First-principles data

r²SCAN predicts that Ag₂CuSiSe₄ (space group I4̄) has a volume-specific absorption cross-section σ_abs/V of a small sphere in H₂O (400–700 nm) of 3.9 μm²/μm³ and a volume-specific absorption cross-section σ_abs/V of a small sphere in H₂O (700–1350 nm) of 16 μm²/μm³.

r²SCAN predicts that LaNi₄Zn (space group Cmmm) has a bulk modulus B0 of 134 GPa.

r²SCAN shifted to the HSE06 gap predicts that HeZn₆O₆ (space group Pm3̄) has a direct absorption edge (α = 10 μm⁻¹) of 3.75 eV, a direct contribution to the absorption coefficient at 589 nm of 0.00 per μm and a limiting efficiency of a 0.5-micrometre-thick solar cell based on the direct absorption spectrum of 3.8 %.

r²SCAN predicts that ordered SrGa₂.₅Al₁.₅ (space group Ibam) has an average Bader volume per Sr atom of 19.4 Å^3, an average Bader volume per Ga atom of 26.2 Å^3 and an average Bader volume per Al atom of 14.3 Å^3.